## La₇YO₁₂ in Pm, monoclinic
PBE0-1/3 results
strong-absorption edge at α = 10 × 10⁴ cm⁻¹: 6.614 eV
reflectivity R(λ = 589 nm): 11.09 %
refractive index at 589 nm: 1.999
extinction coefficient at 589 nm: 0.000
refractive index at 193 nm: 2.485
extinction coefficient at 193 nm: 0.103

## SrCuSeF in P4/nmm, tetragonal, -1.5% (001) biaxial strain
MS2 results
strong-absorption edge at α = 10 × 10⁴ cm⁻¹: 2.930 eV
reflectivity R(λ = 589 nm): 21.62 %
refractive index at 589 nm: 2.731
extinction coefficient at 589 nm: 0.131
refractive index at 193 nm: 2.847
extinction coefficient at 193 nm: 1.587

## RbMgBiCl₆ in P312, trigonal, pressure: 4.5 GPa
GGA-PBEsol results
strong-absorption edge at α = 10 × 10⁴ cm⁻¹: 4.044 eV
reflectivity R(λ = 589 nm): 12.82 %
refractive index at 589 nm: 2.115
extinction coefficient at 589 nm: 0.000
refractive index at 193 nm: 1.447
extinction coefficient at 193 nm: 0.709

## La₃Cu₃Sb₄ in I4̄3d, cubic, -1.5% (110) biaxial strain
HSE results
strong-absorption edge at α = 10 × 10⁴ cm⁻¹: 1.391 eV
reflectivity R(λ = 589 nm): 53.50 %
refractive index at 589 nm: 4.548
extinction coefficient at 589 nm: 2.888
refractive index at 193 nm: 1.241
extinction coefficient at 193 nm: 2.340

## WTeO₆ in P3̄, trigonal
HSE results
strong-absorption edge at α = 10 × 10⁴ cm⁻¹: 3.741 eV
reflectivity R(λ = 589 nm): 17.29 %
refractive index at 589 nm: 2.424
extinction coefficient at 589 nm: 0.000
refractive index at 193 nm: 1.663
extinction coefficient at 193 nm: 1.359

## wolframite nickel tungstate, -2% (010) biaxial strain
GGA-PBEsol results
strong-absorption edge at α = 10 × 10⁴ cm⁻¹: 2.142 eV
reflectivity R(λ = 589 nm): 29.49 %
refractive index at 589 nm: 3.310
extinction coefficient at 589 nm: 0.449
refractive index at 193 nm: 1.801
extinction coefficient at 193 nm: 1.188